| compound | symmetry | method | maximum atomic magnetic moment μ_max [Bohr magnetons] | energetic preference for ferromagnetism over the lowest-lying alternative ordering [meV per magnetic atom] |
|---|---|---|---|---|
| BeMnAl2O6 | P-1, no. 2 | r²SCAN+U | 2.49 | -17 |